Q: What does r²SCAN give for InIr₄La₂Sn₃ (space group P4̄m2)?
A: The colour CIELAB (L*) is 76, the colour CIELAB (a*) is 0.00, the colour CIELAB (b*) is 1 and the colour CIELAB (C*) is 1.

Task: estimate the r2SCAN+rVV10 result for amorphous Ta71Ge5Te24 oxide (remark: a learned potential made the glass).
Answer: density 6.86 g/cm³

Task: estimate the r²SCAN result for hexagonal GaO₃Y (space group P6₃cm).
Answer: shear modulus 80 GPa and Young's modulus 208 GPa

Q: What does r²SCAN give for ZrTi2TaN4 (space group P2/m)?
A: The permittivity at 633 nm (ε1) is -15 and the permittivity at 633 nm (ε2) is 3.4.

Task: estimate the G0W0 from r2SCAN result for Mg3Ta2O8 (space group R-3m) (start: r²SCAN).
Answer: least direct gap by G0W0 from r2SCAN 6.98 eV and excess of the least direct gap over the band gap by G0W0 from r2SCAN 0.08 eV

Q: What does r²SCAN give for Ge₄Ni₃RhSr₂ (space group P4̄m2)?
A: The nearest neighbours (Ni–Ge) is 2.42 Å, the nearest neighbours (Rh–Ge) is 2.46 Å and the nearest neighbours (Sr–Ni) is 3.20 Å.

Task: estimate the r2SCAN+rVV10 result for CuHgKS₂ (space group P2/c).
Answer: computed band gap 1.7 eV

Task: estimate the HSE06 result for CrSe₆V₃ (space group P1̄).
Answer: computed band gap 0.3 eV

Q: What does r2SCAN+rVV10 give for TiF (space group R-3m)?
A: The net magnetic moment is 0.0 μB/atom.

Q: What does r2SCAN+rVV10 give for Ba6AsTe2At3 (space group C2/m)?
A: The nearest neighbours (Ba–As) is 3.23 Å, the nearest neighbours (Ba–Te) is 3.42 Å and the nearest neighbours (Ba–At) is 3.63 Å.

Q: What does r2SCAN+rVV10 give for C₂H₈Br₂Si₂ (space group Pbca)?
A: The computed least direct gap is 5.21 eV.

Q: What does HSE06 give for O₃PbV (space group P2₁/m) (FM spin arrangement) (remark: doubtful: it includes the strain energy of another functional's geometry)?
A: The formation energy is -2.1 eV/atom.

Q: What does PBEsol give for Fe3B2 (space group P4/mbm) (remark: doubtful)?
A: The lattice constant c is 2.835 Å.

Q: What does r²SCAN give for CsCuF₆Pb (space group Imma)?
A: The hole mass (along b) is 0.88 m_e, the hole mass (along c) is 5.5 m_e and the hole mass (along a) is 6.5 m_e.

Q: What does r2SCAN+rVV10 shifted to the HSE06 gap give for GeMgRb₂Te₄ (space group I4̄2m)?
A: The refractive index at 589 nm (across c) is 2.73 and the refractive index at 589 nm (along c) is 3.01.

Task: estimate the r²SCAN result for Sc4CoNi2Rh (space group R-3m).
Answer: unscreened plasma energy of free electrons 4.61 eV, lowest plasmon 13.21 eV, plasmonic quality −ε1/ε2 at 633 nm 0.14, sunlight absorbed by an opaque piece 44 %, daylight through a 10 nm film 41 % and width of hyperbolic range 0.00 eV

Q: What does r²SCAN give for GaNb₁₄Ta (space group P4/mmm)?
A: The colour CIELAB (L*) is 81, the colour CIELAB (a*) is 5, the colour CIELAB (b*) is 6 and the colour CIELAB (C*) is 8.

Task: estimate the r²SCAN result for AlHf₄N₂S (space group P6̄m2).
Answer: states at Fermi level with spin-orbit coupling 0.32 per eV per atom and cohesive energy with spin-orbit coupling 6.42 eV/atom

Task: estimate the r²SCAN result for the Co_Ge defect in A15 GeNb₃ (space group Pm3̄n) (site fraction 1/8).
Answer: lattice constant a 5.135 Å, mean distance from the doped site to its 12 nearest neighbours 2.857 Å and change in volume per atom -0.667 %

Q: What does HSE06 give for Zr on Sc's site in Sc(TeO3)F (space group Pnna) (site 4c at 0.25 0 0.18)?
A: The transition level above valence band (+1/-1) is 3.63 eV and the transition level below conduction band (+1/-1) is 0.96 eV.

Task: estimate the CCSD(T) embedded in RPA+ result for diffusion of interstitial Mn in polar orthorhombic HfO₂ (q=0, unpaired electrons: 1) (remark: If the spin changes on the way, to 3 unpaired electrons, the barrier in r2SCAN could be as low as 1.61 eV; If the spin changes on the way, to 3 unpaired electrons, the barrier in HSE06 could be as low as 1.47 eV; The program warned of embedding_open_shell_cut and embedding_orbital_count_uncertain; this method missed its lab check).
Answer: migration barrier (along [0 0 1]) 2.52 eV

Q: What does optB86b-vdW give for Cl₆CsFrTi (space group F4̄3m)?
A: The computed band gap is 2.2 eV.

Task: estimate the r2SCAN+U result for 2H-BaCoO3 (space group P63/mmc).
Answer: hole mass (in the ab plane) 1.9 m_e and hole mass (along c) 3.8 m_e

Task: estimate the r²SCAN result for CN₃Ti₄ (space group Pmmm) (remark: without LO-TO splitting).
Answer: highest zone-center phonon frequency 656 cm-1